{"formula": "YCu₂", "sg": "Imma, orthorhombic", "xc": "DFT (PBEsol)", "ω_log [meV]": 11.4, "clean-limit London penetration depth [nm]": 54, "intrinsic coherence length ξ0 [nm]": 3863, "twice the first moment of the Eliashberg function α²F(ω) [meV²]": 75}
{"formula": "Be", "sg": "R3̄m, rhombohedral", "case": "spin-orbit: if heavy", "xc": "DFT (r2SCAN)", "ω_log [meV]": 60.1, "λ⟨ω²⟩ (r2SCAN, with any SOC correction) [meV²]": 640}